Simulation summary

A neutral tantalum-site vacancy (V_Ta) in TaPt₂ (Immm) (calculated in a cell of 27 atoms) was studied in TM, where its density of states within about 0.4 eV of the Fermi level equals 0.558 states/eV per atom.
CeNiAlSn3 (Cmcm) was studied in LDA, where its density of states within about 0.4 eV of the Fermi level equals 1.447 states/eV per atom.
Within HSE06, a neutral germanium-site vacancy (V_Ge) (site 1 of 5) in Zr₄AlGe₇ (C2) (calculated in a cell of 48 atoms) is found to have a density of states within about 0.4 eV of the Fermi level of 0.237 states/eV per atom.
TaNb₁₂Sb₃ (Pmmm) was studied in r2SCAN+SOC (remark: doubtful: the average over energy may be far from the value at the Fermi level itself, and can even change the other way), where its density of states within about 0.4 eV of the Fermi level equals 0.714 states/eV per atom.
A neutral niobium-site vacancy (V_Nb) in NbMoS₂Se₂ (P1̄) (calculated in a cell of 24 atoms) was studied in GFN1-xTB (tight binding) (remark: doubtful: the average over energy may be far from the value at the Fermi level itself, and can even change the other way), where its density of states within about 0.4 eV of the Fermi level equals 0.585 states/eV per atom.
A chromium dopant on a titanium site (Cr_Ti) in TiAlN (I4̄m2) (sublattice concentration 1/10) was studied in r2SCAN+rVV10, where its density of states within about 0.4 eV of the Fermi level equals 0.450 states/eV per atom, its spin polarisation near the Fermi level equals 0.65 %, its net spin moment of the cell equals 0.718 μB and its largest spin moment on one atom equals 2.379 μB.
orthorhombic CaVO₃ was studied in LDA, where its density of states within about 0.4 eV of the Fermi level equals 0.388 states/eV per atom.
Within vdW-DF3-opt1, Mg₃Y₆Cu₂Ni (Cmmm) is found to have a density of states within about 0.4 eV of the Fermi level of 0.850 states/eV per atom and an energy of mixing from MgY2Cu and MgY2Ni in the P4/mmm structure of -4.572 meV/atom.
Neutral niobium on the molybdenum site (Nb_Mo) (next to 3 C and 3 N) in NbMo₃C₂N₂ (P6̄m2) (calculated in a cell of 32 atoms) was studied in HISS, where its density of states within about 0.4 eV of the Fermi level equals 0.185 states/eV per atom.
Within r2SCAN+SOC, a bismuth dopant on a titanium site (Bi_Ti) in Ti₃Ni₄ (R3̄) (sublattice concentration 1/12) (remark: doubtful: the cells may differ in a second way, such as a distortion that only some of them made, so their differences needn't come from the stated change) is found to have a density of states within about 0.4 eV of the Fermi level of 0.670 states/eV per atom.
Within HISS, a neutral vanadium self-interstitial in Ta₃NbV₂C₃ (Cm) (calculated in a cell of 27 atoms) is found to have a density of states within about 0.4 eV of the Fermi level of 0.286 states/eV per atom.
Ba₃Ti₄O₉ (R3̄m) was studied in r2SCAN+rVV10, where its density of states within about 0.4 eV of the Fermi level equals 0.333 states/eV per atom, its spin polarisation near the Fermi level equals 54.94 % and its largest spin moment on one atom equals 0.702 μB.
Within rVV10, ordered Hf₀.₅Zr₀.₅CuSn₂ (P4mm) is found to have a density of states within about 0.4 eV of the Fermi level of 0.424 states/eV per atom.
Within optB88-vdW, a chlorine dopant on an oxygen site (Cl_O) (6-fold site) in Sr₆NbO₈ (I4/mmm) (sublattice concentration 1/16) is found to have a density of states within about 0.4 eV of the Fermi level of 0.436 states/eV per atom.
A selenium dopant on a sulfur site (Se_S) (next to 2 Cr, 1 Ga and 1 Ti) in Ti₂Cr₂GaS₈ (Imm2) (sublattice concentration 1/16) was studied in PBEsol, where its density of states within about 0.4 eV of the Fermi level equals 0.350 states/eV per atom, its spin polarisation near the Fermi level equals -43.26 %, its net spin moment of the cell equals 10.2 μB and its largest spin moment on one atom equals 2.391 μB.
Within HSE06, neutral tungsten on the tellurium site (W_Te) (site 6 of 7) in WV₃SeTe₇ (R3m) (calculated in a cell of 36 atoms) (remark: doubtful: the cells may be in different spin or electronic states, so their differences needn't come from the stated change) is found to have a density of states within about 0.4 eV of the Fermi level of 0.137 states/eV per atom, a spin polarisation near the Fermi level of 6.57 %, a net spin moment of the cell of 7.803 μB and a largest spin moment on one atom of 1.543 μB.
Within rVV10, TiTeS (Cm) is found to have a density of states within about 0.4 eV of the Fermi level of 0.696 states/eV per atom and a highest zone-centre vibration of the computed cell of 351.7 cm⁻¹.
Ge₃Si₂C (P3m1) was studied in PBEsol, where its density of states within about 0.4 eV of the Fermi level equals 0.137 states/eV per atom.
An arsenic dopant on a germanium site (As_Ge) (next to 2 Ir and 2 Ni) in La₂Ni₃IrGe₄ (Cmm2) (sublattice concentration 1/12) was studied in BEEF-vdW, where its density of states within about 0.4 eV of the Fermi level equals 0.676 states/eV per atom.
Within r²SCAN, a neutral palladium-site vacancy (V_Pd) (next to 12 Pd) in Pd₅Si (Cmcm) (calculated in a cell of 36 atoms) is found to have a density of states within about 0.4 eV of the Fermi level of 0.639 states/eV per atom.
BiO2 (Fm-3m) was studied in PBEsol, where its density of states within about 0.4 eV of the Fermi level equals 0.564 states/eV per atom and its energy relative to the rutile structure equals 55.42 meV/atom.
Within LDA, Mn₅FeC₂ (Pmn2₁) (2 GPa) is found to have a density of states within about 0.4 eV of the Fermi level of 1.146 states/eV per atom.
MnCo₂Pt₈ (C2/m) was studied in rMS-RPBEl, where its density of states within about 0.4 eV of the Fermi level equals 0.869 states/eV per atom, its spin polarisation near the Fermi level equals -5.60 % and its largest spin moment on one atom equals 3.875 μB.
V₅IrGa₂ (I4/mmm) was studied in r2SCAN+rVV10, where its density of states within about 0.4 eV of the Fermi level equals 1.059 states/eV per atom.
NiZnAl4 (I41/amd) was studied in HSE06, where its density of states within about 0.4 eV of the Fermi level equals 0.256 states/eV per atom.
Within PBEsol, Ti₈CoZn₃ (P4/mmm) (+1.5% [110]/[001] shear strain) is found to have a density of states within about 0.4 eV of the Fermi level of 0.897 states/eV per atom, a spin polarisation near the Fermi level of -0.48 %, a largest spin moment on one atom of 0.374 μB, an energy relative to the unstrained cell of 1.017 meV/atom and a shear stress of 1.476 GPa.
W3Ta8Mo (Immm) (at 16 GPa) was studied in r2SCAN+SOC, where its density of states within about 0.4 eV of the Fermi level equals 0.871 states/eV per atom.
Mo₂RuIr₅Al₄ (I4/mmm) (ε_[100] = +1.6%, uniaxial) was studied in PBEsol, where its density of states within about 0.4 eV of the Fermi level equals 0.319 states/eV per atom, its energy relative to the unstrained cell equals 3.905 meV/atom and its uniaxial stress, positive in tension equals 5.688 GPa.
Mg3MoN3 (Cmcm) was studied in HSE06, where its density of states within about 0.4 eV of the Fermi level equals 0.071 states/eV per atom.
Within PBEsol, YTiGe (P4/nmm) is found to have a density of states within about 0.4 eV of the Fermi level of 1.068 states/eV per atom.
A neutral Ti vacancy in Ti2MoCu (Fm-3m) (32-atom cell) was studied in PBEsol, where its density of states within about 0.4 eV of the Fermi level equals 0.789 states/eV per atom.
Within optB88-vdW, a germanium dopant on a tin site (Ge_Sn) in Mg₃RuPd₂Sn₃ (P6̄2m) (sublattice concentration 1/9) is found to have a density of states within about 0.4 eV of the Fermi level of 0.429 states/eV per atom.